First-principles data

HSE06 run on SrCr₆S₈ (R3̄) finished: calculated least direct gap = 0.72 eV
r2SCAN run on Sc₃PdCu₈ (P3m1) finished: field gradient Vzz (Pd) = 1.23 ×10²¹ V/m², field gradient's asymmetry (Pd) = 0.00, quadrupole coupling size (Pd) = 19.7 MHz, highest NQR line (Pd) = 5.90 MHz
r2SCAN run on LaPdAsO (P4/nmm) finished: states at the Fermi level per eV per atom of its element (La 5d) = 0.16, states at the Fermi level per eV per atom of its element (La 4f) = 0.060, states at the Fermi level per eV per atom of its element (Pd 4d) = 0.43, states at the Fermi level per eV per atom of its element (As 4s) = 0.016, states at the Fermi level per eV per atom of its element (As 4p) = 0.67, states at the Fermi level per eV per atom of its element (O 2p) = 0.044
optPBE-vdW run on HfTiPt9In (I4/mmm), at 2 GPa finished: volume = 16 Å³/atom
r2SCAN run on MnPt₅Si (P4/mmm) (remark: metallic, and in good metals electrons carry most of the heat) finished: bulk over shear modulus = 2.61, longitudinal sound speed = 4.52 km/s, transverse sound speed = 2.27 km/s, mean sound speed = 2.55 km/s, Debye temperature = 306 K, minimum lattice thermal conductivity = 0.82 W/(m K)
r2SCAN+rVV10 run on C₁₇H₂₀ClN (P2₁) finished: field gradient Vzz (N) = -12.0 ×10²¹ V/m², field gradient's asymmetry (N) = 0.02, quadrupole coupling size (N) = 5.95 MHz, highest NQR line (N) = 4.48 MHz, field gradient Vzz (Cl) = 32.6 ×10²¹ V/m², field gradient's asymmetry (Cl) = 0.01
HSE06 + SOC run on ZrGeTe₃Se (Cmc2₁), p-type conduction finished: Seebeck coefficient at 300 K (doping 1e+18 per cm³) = 403 μV/K, Seebeck coefficient at 300 K (doping 1e+19 per cm³) = 213 μV/K, Seebeck coefficient at 300 K (doping 1e+20 per cm³) = 79 μV/K, Seebeck coefficient at 300 K (doping 1e+21 per cm³) = 27 μV/K
r2SCAN run on Rh₄Al (I4/m) finished: absorption of a small sphere in water (400 to 700 nm) = 9.0 μm²/μm³, absorption of a small sphere in water (700 to 1350 nm) = 2.1 μm²/μm³
r2SCAN run on TaNbRuRh (I4̄m2) finished: states at the Fermi level per eV per atom of its element (Ta 5d) = 1.15, states at the Fermi level per eV per atom of its element (Nb 4d) = 1.26, states at the Fermi level per eV per atom of its element (Ru 4d) = 0.61, states at the Fermi level per eV per atom of its element (Rh 4d) = 0.69
r2SCAN run on RhPd₃Pt₂ (P4/mmm) finished: mean Bader basin volume (Rh) = 14.5 Å³, mean Bader basin volume (Pd) = 14.1 Å³, mean Bader basin volume (Pt) = 16.3 Å³
HSE06 run on TlTaO3 (P4mm) finished: calculated band gap = 1.6 eV
HSE06 run on 3C-GaP, Zn on the Ga site neighboring a Ga-site vacancy (ZnGa–VGa) (remark: Zn_Ga–v_Ga(0) can rearrange into a lower defect; the host may rearrange around Zn_Ga–v_Ga(0); Zn_Ga–v_Ga can rearrange into a lower defect; v_Ga can rearrange into a lower defect) finished: binding energy (positive if they attract) (Fermi level at the valence band's top) = 0.78 eV, binding energy (positive if they attract) (between neutral defects) = 0.78 eV
r2SCAN run on Rb3Na2HgF9 (P-3m1) finished: site moments (Hg) = 0.52 μB
r2SCAN+rVV10 run on Cd₂ZnBe₇Te₁₀ (P1) finished: volume = 25 Å³/atom
r2SCAN+rVV10 run on C₇H₈IN (P2₁2₁2₁) finished: electron mass (along a) = 3.5 m_e, electron mass (along c) = 11 m_e, electron mass (along b) = 15 m_e
a dielectric-dependent hybrid + SOC run on KNbO₃–AgTaO₃ heterointerface on AgTaO₃(001) finished: hole barrier from the first layer into the second = -0.496 eV, calculated first layer's gap = 2.962 eV, calculated second layer's gap = 3.324 eV
r2SCAN+rVV10 run on ZrSeS2 (P21/m) finished: volume = 22 Å³/atom
r2SCAN with HSE06 band edges run on ZnRh₂O₄ spinel, Al on the Zn site (AlZn), optimal growth conditions for forming the defect (remark: further charges may be stable) finished: formation energy with Fermi level in mid gap = 1.17 eV
r2SCAN+rVV10 run on MgScInBr₆ (P312) finished: mean electron mass = 4.40 m_e
r2SCAN+rVV10 with HSE06 band edges run on La₂BiO₂(101) [I4/mmm]/ZnS(100) [F4̄3m], lattice match 2 (remark: this method failed a lab check: a barrier's change between two metals on one substrate) finished: electron barrier = 0.992 eV, hole barrier = 2.41 eV
r2SCAN run on Ag₂VO₂(AsO₄) (P1̄) finished: calculated least direct gap = 1.73 eV
r2SCAN+rVV10 run on ZrTeSe (P3m1) finished: interband ε2 (0.5 eV) = 0.04, interband ε2 (0.75 eV) = 4.6, interband ε2 (1 eV) = 8.0, interband ε2 (1.25 eV) = 13, interband ε2 (1.5 eV) = 25, interband ε2 (2 eV) = 10
r2SCAN run on Lu2(SO4)3 (R-3c) finished: energy above hull = 0.0 meV/atom, cohesive energy = 5.33 eV/atom, density = 3.81 g/cm³
r2SCAN run on Sc₂(CN₂)₃ (R3̄c) finished: highest polar longitudinal frequency = 2270 cm-1
r2SCAN+rVV10 run on ThGe(100) [Fm3̄m] on a C(0001) [P6₃/mmc] substrate finished: work of separation = 0.42 J/m², shortest distance across = 3.65 Å, contact potential = -0.46 eV
r2SCAN run on CaYCuSi3 (Fmmm) finished: elastic constant (C44) = 56.9 GPa, elastic constant (C55) = 77.1 GPa, elastic constant (C66) = 58.0 GPa
HSE06 + SOC run on In₀.₈₁₂₅Al₀.₁₈₇₅As₀.₅P₀.₅–In₀.₅Ga₀.₅As heterointerface on InP(001) finished: electron barrier from the first layer into the second = -0.310 eV, hole barrier from the first layer into the second = -0.284 eV, calculated first layer's gap = 1.245 eV, calculated second layer's gap = 0.652 eV
r2SCAN run on K4UPu3O12 (Immm) finished: nearest neighbours (Pu–O) = 1.97 Å, nearest neighbours (U–O) = 2.03 Å, nearest neighbours (K–O) = 3.04 Å
PET-MAD-S 1.6 (machine-learned potential) run on InGa₅As₃Sb₃ (P3m1), under biaxial strain of +2.4% in the (0001) plane, other dimensions fixed finished: lowest optical phonon at the zone centre (negative if imaginary) = 32.05 cm⁻¹
r2SCAN run on AgZnAl (P3m1) finished: unscreened plasma energy of free electrons = 6.58 eV, least unscreened plasma energy over polarisations = 6.03 eV, lowest plasmon = 11.50 eV, plasmonic quality −ε1/ε2 at 633 nm = 1.0, sunlight absorbed by an opaque piece = 19 %, daylight through a 10 nm film = 13 %
Boltzmann equation in r2SCAN, with Sc's mass set to 69.7 run on ScAl₄N₅ (R3m), temperature: 300, grain: 20, mass of: Sc, mass: 69.7 finished: mean lattice thermal conductivity at 300 K by the Boltzmann equation in r2SCAN, with one element's mass changed = 88.03 W/(m K), lattice thermal conductivity in its best direction at 300 K by the Boltzmann equation in r2SCAN, with one element's mass changed = 120.44 W/(m K), lattice thermal conductivity in its worst direction at 300 K by the Boltzmann equation in r2SCAN, with one element's mass changed = 23.21 W/(m K), ratio of the best direction's lattice thermal conductivity to the worst's at 300 K by the Boltzmann equation in r2SCAN, with one element's mass changed = 5.19, mean lattice thermal conductivity with one isotope of each element at 300 K by the Boltzmann equation in r2SCAN, with one element's mass changed = 88.10 W/(m K), mean width of the phonons, as a share of their frequency, at 300 K by the Boltzmann equation in r2SCAN, with one element's mass changed = 0.30 %
r2SCAN+rVV10 run on C6H9N3S3 (P63/m) finished: energy above hull = 180 meV/atom, cohesive energy = 4.38 eV/atom, density = 1.66 g/cm³